TbPO4 (space group I41/amd) by r²SCAN → modulus of rigidity 65 GPa, Young's modulus (Y) 170 GPa
CRu3Zr (space group No. 221) by r²SCAN → scattering efficiency of the strongest Raman line 0 ×10⁻⁹ per cm per sr, total Raman scattering efficiency 0 ×10⁻⁹ per cm per sr
Bi2CdK2Rb2 (space group No. 166), -1% biaxial strain in the (10-10) plane by r²SCAN → strain energy per atom 0.929 meV atom⁻¹, half-trace of the in-plane stress tensor (compression negative) -0.269 GPa
RuTe2Zr6 (space group No. 189) by r²SCAN → density of states at the Fermi level 0.67 per eV per atom
CrO6VW (space group No. 163) by r²SCAN+U → electron band mass 2.80 m_e
AuI8Mn2 (space group No. 12) by HSE06 → maximum absolute local magnetic moment on Mn (atomic-sphere integration) 4.45 μB
CaMg6MnO8 (space group P4/mmm) by r²SCAN+U → second-order elastic constant C11 277 GPa, second-order elastic constant C12 89.2 GPa, second-order elastic constant C13 92.2 GPa, second-order elastic constant C33 278 GPa, second-order elastic constant C44 122 GPa, second-order elastic constant C66 124 GPa
Br4Ce3LaO4 (space group No. 38) by r²SCAN+rVV10 → net magnetization 0.25 μB/atom
Ca2MgSbN (space group P4/mmm) by r²SCAN + SOC (remark: The undoped crystal's own electrons and holes change the coefficient by 10 μV/K or more up to 10¹⁹ per cm³ at 300 K, up to 10¹⁹ at 600 K and up to 10²⁰ at 900 K, and the second set's often at heavier doping and lower temperature too. Those values hang on the gap, and on giving electrons and holes the same relaxation time. r2SCAN usually makes a gap too narrow. HSE06 gives these bands a gap of 0.05 eV) → undoped a-axis Seebeck coefficient at room temperature -73 μV/K, undoped a-axis Seebeck coefficient at 600 K -77 μV/K, undoped a-axis Seebeck coefficient at 900 K -76 μV/K, intrinsic S_cc(300 K) 164 μV/K, intrinsic S_cc(600 K) 132 μV/K, intrinsic S_cc(900 K) 110 μV/K
Al4NiPt2Ru (space group No. 139), cobalt at the nickel position, 1 in 4 by MACE-MPA-0 (machine-learned potential) → substitutional energy 0.17 eV
GaO4V2 (space group No. 141) by r²SCAN+U → modulus of rigidity 71 GPa, Young's modulus (Y) 191 GPa
C14H12F3NO4 (space group No. 2) by r²SCAN+rVV10 → E above hull 291 meV atom⁻¹, E_coh per atom 4.99 eV/atom, density 1.59 g/cm^3
TlCd(NO2)3 (space group R3), O vacancy, site 9b at 0.11 0.38 0.43 by HSE06 → ε(+1/0) − E_v 1.76 eV, E_c − ε(+1/0) 2.10 eV, ε(0/-1) − E_v 3.49 eV, E_c − ε(0/-1) 0.37 eV
CaLa2P (space group No. 166), (11-20) surface plane, 8.0 Å film by rMS-RPBEl → electronic DOS in a window of about ±0.2 eV centered on the Fermi energy 1.209 states/eV per atom
P6/mmm ZrB2(10-11)/Pnma BaCl2(001) interface by r²SCAN+rVV10 (remark: this method failed a lab check: work of separation) → work of interfacial separation 0.732 J/m²
Pb4TiO6 (space group Cc), K on Pb's site by the study of a defect (r²SCAN, along one configuration coordinate) → full width at half-maximum (FWHM) of the defect-related PL band at room temperature 0.56 eV, Huang-Rhys factor of the defect 16.3
AgAl4Au4Sr2Zn (space group No. 12), at 0.5 GPa by PET-MAD-S 1.6 (machine-learned potential) → atomic volume 20.7 Å³ per atom
MnH3C7O3 (space group No. 2) by r²SCAN+rVV10 → E above hull 383 meV atom⁻¹, E_coh per atom 5.56 eV/atom, density 1.98 g/cm^3
KSe2Yb (space group No. 194) by HSE06 (remark: 4f levels left out) → theoretical smallest direct gap 3.722 eV
CoNiCu (space group P4/nmm) by r²SCAN → imaginary part of the dielectric constant due to interband transitions at 0.5 eV 62, imaginary part of the dielectric constant due to interband transitions at 0.75 eV 57, imaginary part of the dielectric constant due to interband transitions at 1 eV 40, imaginary part of the dielectric constant due to interband transitions at 1.25 eV 34, imaginary part of the dielectric constant due to interband transitions at 1.5 eV 28, imaginary part of the dielectric constant due to interband transitions at 2 eV 20
Bi2MnY6 (space group No. 189) by r²SCAN+rVV10 → electronic density of states N(E_F) with SO coupling 0.30 per eV per atom
Cs2GdLaS4 (space group No. 164) by r²SCAN+rVV10 → average Bader volume per Cs atom 36.5 Å³, average Bader volume per La atom 21.1 Å³, average Bader volume per Gd atom 17.4 Å³, average Bader volume per S atom 33.5 Å³
hexagonal InO3Y (space group No. 185), oxygen self-interstitial by r²SCAN with HSE06 band edges → ε(+2/+1) − E_v 0.44 eV, E_c − ε(+2/+1) 3.13 eV, ε(+1/0) − E_v 0.92 eV, E_c − ε(+1/0) 2.64 eV, ε(0/-1) − E_v 2.14 eV, E_c − ε(0/-1) 1.42 eV
BiF3 (space group No. 62), conduction electrons by r²SCAN + SOC → Seebeck coefficient at room temperature and a carrier concentration of 1e+18 cm⁻³ -701 μV/K, Seebeck coefficient at room temperature and a carrier concentration of 1e+19 cm⁻³ -503 μV/K, Seebeck coefficient at room temperature and a carrier concentration of 1e+20 cm⁻³ -306 μV/K, Seebeck coefficient at room temperature and a carrier concentration of 1e+21 cm⁻³ -127 μV/K
CaMoO5Sr (space group No. 19) by r²SCAN → density 4.45 g/cm^3, energy relative to competing phases 17 meV atom⁻¹, E_coh per atom 5.83 eV/atom
BaCa3Pt (space group Pmn21) by r²SCAN+rVV10 → ħω_p (intraband, unscreened) 1.78 eV, lowest of the three principal unscreened plasma energies 1.56 eV, first (lowest) plasmon energy 6.87 eV, negative of the ratio of the real to the imaginary part of the permittivity at 633 nm 0.94, absorptance averaged over the solar spectrum in the opaque limit 39 %, light transmittance τ_v of a 10 nm layer 51 %
Ga5RhTi6 (space group No. 71) by r²SCAN → main component V_zz of the EFG tensor at Rh -8.27 ×10²¹ V/m², quadrupole asymmetry parameter for rhodium 0.65
In3Zr (space group No. 139), (001) surface plane, terminated by In over Zr by r²SCAN → work function Φ 3.86 eV
zircon-type HfO4Si, antisite silicon on the hafnium sublattice by HSE06 (remark: shallow levels aren't counted) → q_min (most negative stable charge) -2 e
CoPd2Si4Ti (space group No. 6) by PBEsol → formation energy -0.55 eV/atom
AlNi2V (space group No. 123) by r²SCAN → modulus of rigidity 103 GPa, Young's modulus (Y) 260 GPa, negative ratio of transverse to axial strain 0.27, density 6.78 g/cm^3, modulus of hydrostatic compression 186 GPa, universal elastic anisotropy index 0.66
ordered Mg0.5Zn0.5Se (space group No. 156), aluminum at the magnesium position, in the growth that favours it most by r²SCAN+rVV10 with HSE06 band edges → defect formation energy at the valence band maximum (q = +1) -1.94 eV, defect formation energy at the valence band maximum (q = 0) 0.80 eV